Sr$_{2}$AgAu$_{4}$Sb$_{3}$ [P$\bar{4}$m2, tetragonal] by r2SCAN+rVV10 -> N(E$_{F}$) with SOC 0.33 per eV per atom
ZrWAl [R-3m] by r2SCAN -> N(E$_{F}$) with SOC 0.56 per eV per atom, atomization energy per atom with SOC 5.90 eV atom⁻¹
Mg$_{3}$Hf$_{2}$In$_{3}$ [Pmmm, orthorhombic] by r2SCAN -> N(E$_{F}$) with SOC 0.36 per eV per atom
BaPt$_{2}$Ge$_{2}$ [Cmcm, orthorhombic] by r2SCAN -> N(E$_{F}$) with SOC 0.27 per eV per atom
Ca$_{2}$RhIrN$_{2}$ [Pmmm, orthorhombic] by r2SCAN -> N(E$_{F}$) with SOC 0.40 per eV per atom, atomization energy per atom with SOC 4.97 eV atom⁻¹
Fe$_{2}$Pt$_{3}$Ag [P4/mmm, tetragonal] by r2SCAN -> N(E$_{F}$) with SOC 0.67 per eV per atom
Pt$_{3}$Ge [Cmcm, orthorhombic] by r2SCAN -> N(E$_{F}$) with SOC 0.48 per eV per atom
Hf$_{5}$Zr$_{2}$N$_{2}$ [C2/m, monoclinic] by r2SCAN -> N(E$_{F}$) with SOC 0.86 per eV per atom, atomization energy per atom with SOC 6.49 eV atom⁻¹
ScMgNiPt [F$\bar{4}$3m, cubic] by r2SCAN -> N(E$_{F}$) with SOC 0.58 per eV per atom, atomization energy per atom with SOC 4.59 eV atom⁻¹
Ba$_{5}$RhBi$_{2}$ [Pbam, orthorhombic] by r2SCAN+rVV10 -> N(E$_{F}$) with SOC 0.21 per eV per atom
Mg2Zr2Ir3 [R-3m] by r2SCAN -> N(E$_{F}$) with SOC 0.53 per eV per atom, atomization energy per atom with SOC 5.53 eV atom⁻¹
beta-CeIr$_{2}$Si$_{2}$ by r2SCAN -> N(E$_{F}$) with SOC 0.57 per eV per atom
Yb$_{5}$Co$_{4}$Ge$_{10}$ [P4/mbm, tetragonal] by r2SCAN -> N(E$_{F}$) with SOC 1.58 per eV per atom
AuSb$_{2}$ [Cmcm, orthorhombic] by r2SCAN+rVV10 -> N(E$_{F}$) with SOC 0.36 per eV per atom
Ra2N2I [C2/c] by r2SCAN+rVV10 -> N(E$_{F}$) with SOC 0.34 per eV per atom
CuAu$_{4}$Ga$_{2}$ [R$\bar{3}$m, rhombohedral] by r2SCAN -> N(E$_{F}$) with SOC 0.31 per eV per atom
Sr$_{4}$AlSn$_{8}$ [Pmm2, orthorhombic] by r2SCAN -> N(E$_{F}$) with SOC 0.47 per eV per atom
Sr$_{2}$Pd$_{6}$SnAs [R$\bar{3}$m, rhombohedral] by r2SCAN -> N(E$_{F}$) with SOC 0.40 per eV per atom
La$_{6}$PdSb$_{2}$ [P$\bar{6}$2m, hexagonal] by r2SCAN+rVV10 -> N(E$_{F}$) with SOC 0.77 per eV per atom
K$_{4}$TlNp$_{3}$Se$_{8}$ [R$\bar{3}$m, rhombohedral] by r2SCAN+rVV10 -> N(E$_{F}$) with SOC 0.46 per eV per atom
TiTa4Nb4 [I4/mmm] by r2SCAN -> N(E$_{F}$) with SOC 1.34 per eV per atom, atomization energy per atom with SOC 6.66 eV atom⁻¹
Ca$_{2}$RuSn$_{2}$ [C2/m, monoclinic] by r2SCAN -> N(E$_{F}$) with SOC 0.66 per eV per atom
MgRuPtGa [F$\bar{4}$3m, cubic] by r2SCAN -> N(E$_{F}$) with SOC 0.30 per eV per atom
NpZn$_{3}$P$_{3}$ [P6$_{3}$/mmc, hexagonal] by r2SCAN -> N(E$_{F}$) with SOC 0.08 per eV per atom
Mg2PdSn2 [C2/m] by r2SCAN -> N(E$_{F}$) with SOC 0.33 per eV per atom
Hf$_{3}$Ni$_{2}$Si$_{4}$ [C2/m, monoclinic] by r2SCAN -> N(E$_{F}$) with SOC 0.32 per eV per atom, atomization energy per atom with SOC 5.88 eV atom⁻¹
La$_{5}$Ag$_{2}$Bi [I4/mcm, tetragonal] by r2SCAN -> N(E$_{F}$) with SOC 1.00 per eV per atom
LaPt2Ge [Cmcm] by r2SCAN -> N(E$_{F}$) with SOC 0.65 per eV per atom
Ba$_{4}$CrPa$_{3}$O$_{12}$ [Im$\bar{3}$m, cubic] by r2SCAN -> N(E$_{F}$) with SOC 0.64 per eV per atom
pyrite-type RhTe$_{2}$ by r2SCAN -> N(E$_{F}$) with SOC 0.67 per eV per atom
V5Ru6Sb [C2/m] by r2SCAN -> N(E$_{F}$) with SOC 0.44 per eV per atom
Ta2Nb5 [C2/m] by r2SCAN -> N(E$_{F}$) with SOC 1.33 per eV per atom, atomization energy per atom with SOC 6.69 eV atom⁻¹